DFT results

## KPd₂Se₃ (#166)
r²SCAN+rVV10 results
hole effective mass mh* in the (001) plane: 1.8 m_e
hole effective mass along c: 1.7 m_e

## Ba2AgSi3 (Fddd)
r²SCAN + SOC results
remark: The undoped crystal's own electrons and holes change the coefficient by 10 μV/K or more up to 10¹⁹ per cm³ at 300 K, up to 10²⁰ at 600 K and up to 10²¹ at 900 K, and the second set's often at heavier doping and lower temperature too. Those values, of which some even have their sign reversed, hang on the gap, and on giving electrons and holes the same relaxation time. r2SCAN usually makes a gap too narrow
undoped c-axis Seebeck coefficient at room temperature: 114 μV K⁻¹
undoped c-axis Seebeck coefficient at 600 K: 60 μV K⁻¹

## Sn₂Si₃C₄Ge (#160), at 1.5 gigapascals
r²SCAN results
cell volume per atom: 14.3 Å³ per atom

## ScRuSb (#189)
r²SCAN results
Vzz(Sc): -1.21 ×10²¹ V/m²
η of the EFG at Sc: 0.64
Sc NQCC (absolute value): 6.41 MHz
highest nuclear quadrupole resonance frequency of scandium: 1.31 MHz
Vzz(Ru): -1.37 ×10²¹ V/m²
η of the EFG at Ru: 0.65